{"compound": "ZrTiPbS₂", "space_group": "Cmcm", "method": "optB88-vdW", "remark": "doubtful: it includes the strain energy of another functional's geometry", "ΔE_f [eV per atom]": -0.81}